DFT results

compound, symmetry, functional, λep, mean free path of electrons at room temperature [nm]
orthorhombic Ta3CN2, No. 38, DFT (r2SCAN), 0.362, 8.325
Ti2MoNi, Fm-3m, DFT (PBEsol), 0.134, 12.49
orthorhombic yttrium rhodium carbide (YRhC2), No. 38, DFT (r2SCAN), 0.298, 7.521